| Formula | Symmetry | Method | Result |
|---|---|---|---|
| ordered Sr$_3$In$_{0.5}$Ga$_{0.5}$ | I4/mmm, No. 139 | r²SCAN | energy above hull 65 meV/atom; cohesive energy 2.24 eV/atom; states at Fermi level 0.72 per eV per atom; unenhanced Sommerfeld coefficient 6.76 mJ/(mol K²); density 3.39 g/cm³ |
| Ba$_2$Cu$_4$SnSb$_3$ | P-4m2, No. 115 | r²SCAN | energy above hull 5 meV/atom; cohesive energy 3.58 eV/atom; states at Fermi level 0.31 per eV per atom; unenhanced Sommerfeld coefficient 7.2 mJ/(mol K²); density 7.14 g/cm³; formation energy with spin-orbit coupling -0.523 eV/atom |